DFT results

formula; space group; case; method; CBM spin splitting (G0W0, r²SCAN starting point) [eV]; exchange splitting of the valence band maximum from G₀W₀ on top of r²SCAN [eV]
CuFeO3; R-3; start: r²SCAN; G₀W₀@r2SCAN; 0.68; 0.55